Simulation summary

Within r²SCAN+U+rVV10, orthorhombic Mn3Sb2O4I4 [Cmce] is found to have a hole density of states mass of 5.6 m_e, an effective density of valence states at 300 K of 3.3e+20 per cm³ and a distance to the next valence band of its spin of 0.27 eV.
monoclinic BaS2F10 [C2/c] was studied in r²SCAN+rVV10, where its hole density of states mass equals 14 m_e, its effective density of valence states at 300 K equals 1.3e+21 per cm³ and its distance to the next valence band equals 0.00 eV.
orthorhombic Nb2AsS10 [P21212] was studied in r²SCAN+rVV10, where its hole density of states mass equals 5.9 m_e, its effective density of valence states at 300 K equals 3.6e+20 per cm³ and its distance to the next valence band equals 0.00 eV.
Within r²SCAN+rVV10, monoclinic Bi2AsS2 [C2/m] is found to have a hole density of states mass of 0.32 m_e, an effective density of valence states at 300 K of 4.6e+18 per cm³ and a distance to the next valence band of 0.35 eV.